At the r2SCAN+rVV10 level, C8H8N2S (space group No. 2) shows a volume of the conventional unit cell of 373.5 Å³ and a number of atoms in the cell of 38.

According to SevenNet-l3i5 (machine-learned potential), tungsten triselenide (space group No. 221) has a volume of the conventional unit cell (Z = 1) of 122.4 Å³.

According to r2SCAN+rVV10, Bi4Fe6O15 (space group No. 160) has a volume of the conventional unit cell (hexagonal axes) of 1143 Å³, a number of atoms in the cell of 75 and a volume per atom of 15.24 Å³.

According to r2SCAN, C2HfTi2 (space group No. 164) has a volume of the conventional unit cell of 65.55 Å³ and a number of atoms in the cell of 5.